First-principles data

beta-USi₂
functional: DFT-LDA
unit-cell volume (Z = 1): 50.97 Å³

La₂MoSiO₈ (P2₁/c)
functional: r2SCAN meta-GGA
unit cell volume (Z = 4): 641.8 Å³